r2SCAN+SOC gives SrLaRu₂Pb₂ (space group P4mm) a conventional cell volume (Z = 1) of 158.6 Å³ and a volume per atom of 26.44 Å³.
hybrid DFT (HSE06) predicts that LiNi₂IO₆ (space group R3) has a cell volume V (hexagonal axes) of 315.4 Å³ and a number of formula units Z of 3.
DFT (r2SCAN) predicts that RbCaCoH₆ (space group F4̄3m) has a volume of the conventional unit cell of 426.6 Å³, a number of formula units Z of 4 and a volume per atom of 11.85 Å³.
DFT (PBE) predicts that body-centered cubic Ni has a volume of the conventional unit cell (2 atoms) of 21.95 Å³ and a volume per atom of 10.97 Å³.
DFT (PBEsol) gives PtPdGe (space group I-4m2) a unit cell volume of 97.79 Å³, a number of formula units Z of 2 and a volume per atom of 16.30 Å³.
r2SCAN+rVV10 predicts that NO2F (space group C2/c) has a cell volume (Z = 4) of 202.6 Å³.
DFT (PBEsol) predicts that Ta₄Ni₃ (space group P6/mmm) has a cell volume of 100.4 Å³ and a number of formula units Z of 1.
DFT (PBEsol) gives In₃AlP₄ (space group I4̄2m) a unit cell volume (16 atoms) of 384.1 Å³ and a volume per atom of 24.00 Å³.
r2SCAN+rVV10 gives ReCl₃ (space group R3̄m) a conventional cell volume (hexagonal axes, Z = 18) of 1835 Å³.
r2SCAN+D3(BJ) predicts that C₂H₆Mg (space group P2₁/c) has a cell volume (18 atoms) of 148.9 Å³ and a volume per atom of 8.274 Å³.
DFT (PBEsol) gives In₃SbS₃ (space group R3c) a conventional cell volume (hexagonal axes) of 1035 Å³ and a number of formula units Z of 6.
DFT (PBEsol) gives TaAg₄ (space group C2/m) a volume of the conventional unit cell (10 atoms) of 166.5 Å³.
PBE+U predicts that V4Mn2O9F3 (space group Amm2) has a conventional cell volume (Z = 2) of 389.9 Å³.
r2SCAN+rVV10 gives Mn₃AlAs₃ (space group I4̄m2) a volume of the conventional unit cell of 782.9 Å³, a number of formula units Z of 6 and a volume per atom of 18.64 Å³.
r2SCANh predicts that ZnSc₁₁W₁₂O₄₈ (space group P1) has a cell volume V of 826.6 Å³, a number of formula units Z of 1 and a volume per atom of 11.48 Å³.
SevenNet-l3i5 (machine-learned potential) predicts that IrRu2Fe6Ni3 (space group Cmmm) has a conventional cell volume (Z = 2) of 292.1 Å³.